Simulation summary

DFT (PBE) run on deuterium dissolved in a dilute Rh–Ir alloy (1000 ppm Ir) at 150 °C finished: migration barrier = 0.457 eV, trap's binding energy = -0.0123 eV